Simulation summary

Task: estimate the r2SCAN+rVV10 result for the cesium actinium plutonium telluride Cs$_{3}$AcPu$_{2}$Te$_{6}$ [C2/m].
Answer: net spin moment 0.00 μB per atom

Q: What does HSE06 give for Mn$_{2}$HfTeO$_{8}$ [Cmmm] (magnetic moments reversed on every other (001) plane)?
A: The net spin moment is 0.00 μB per atom.

Q: What does r2SCAN+rVV10 give for GeTeSe [P2$_{1}$/m]?
A: The net spin moment is 0.00 μB per atom.

Q: What does r2SCAN give for the tungsten molybdenum manganese boride W$_{2}$MoMn$_{3}$B$_{4}$ [Amm2]?
A: The net spin moment is 0.00 μB per atom.

Task: estimate the HSE06+D3 result for inverse spinel NiFe2O4 [Imma] (remark: D3 may have made this false).
Answer: net spin moment 0.29 μB per atom
In the lab, NiFe2O4 (Fd-3m) shows a saturation moment per atom of 0.317 μB.

Task: estimate the r2SCAN result for the strontium manganese nitride Sr$_{8}$Mn$_{3}$N$_{9}$ [P2$_{1}$/c].
Answer: net spin moment 0.00 μB per atom

Q: What does r2SCAN+U give for the calcium manganese fluoride CaMnF$_{6}$ [Fm$\bar{3}$m]?
A: The net spin moment is 0.00 μB per atom.

Task: estimate the r2SCAN+U result for the titanium tantalum oxide Ti$_{15}$TaO$_{32}$ [P$\bar{4}$m2].
Answer: net spin moment 0.00 μB per atom